ScVO3 (space group Pnma) was studied in r²SCAN+U, where its unit-cell volume equals 206.6 Å³, its number of atoms in the cell equals 20 and its volume per atom equals 10.33 Å³.

Within DFT-r2SCAN, CaB2O3F2 (space group P31m) is found to have a volume of the unit cell of 73.92 Å³ and a number of formula units Z of 1.

Within DFT-PBEsol, Ni3Sn2Sb2 (space group C2/m) is found to have a cell volume (14 atoms) of 248.7 Å³ and a volume per atom of 17.77 Å³.

Rb4Bi3SbF16 (space group P1) was studied in DFT-PBEsol, where its volume of the conventional unit cell equals 790.1 Å³, its number of atoms in the cell equals 48 and its volume per atom equals 16.46 Å³.

Within DFT-r2SCAN, Ca2Zn5Ga3 (space group Ibam) is found to have a conventional cell volume (40 atoms) of 747.6 Å³.

Within DFT-PBE, PtPd2RuSi4 (space group Pm) is found to have a unit-cell volume (8 atoms) of 117.8 Å³.

Ga4SnSb2Te (space group I-4) was studied in DFT-r2SCAN, where its cell volume equals 470.4 Å³, its number of formula units Z equals 2 and its volume per atom equals 29.40 Å³.

Within DFT-PBEsol, Fe3CoMn2 (space group P3m1) is found to have a unit cell volume of 59.80 Å³ and a number of atoms in the cell of 6.

Within DFT-r2SCAN, TlScO2 (space group Pmmn) is found to have a unit cell volume (8 atoms) of 127.7 Å³ and a volume per atom of 15.96 Å³.

ordered Sc0.25In0.25Al0.5N (space group P2/m) was studied in SevenNet-l3i5 (machine-learned potential), where its unit cell volume (8 atoms) equals 82.47 Å³.

ordered Zr0.25Ti0.75Ni2 (space group Immm) was studied in PET-OMat-S (machine-learned potential), where its volume of the unit cell equals 311.0 Å³ and its number of atoms in the cell equals 24.

Within DFT-r2SCAN, NaGaTeO5 (space group P-1) is found to have a unit-cell volume of 207.2 Å³ and a number of formula units Z of 2.

Within DFT (LDA), SnSiS2Te2 (space group P2_1) is found to have a cell volume V of 344.5 Å³ and a number of formula units Z of 2.

Rb2LaBiTeS3 (space group Pm) was studied in CAM-B3LYP, where its unit cell volume equals 267.1 Å³ and its number of formula units Z equals 1.

Within DFT-PBEsol, Ti6CP5 (space group P2/m) is found to have a cell volume of 169.8 Å³, a number of formula units Z of 1 and a volume per atom of 14.15 Å³.

La2PTe (space group R3m) was studied in DFT-PBEsol, where its conventional cell volume (hexagonal axes, 12 atoms) equals 356.1 Å³.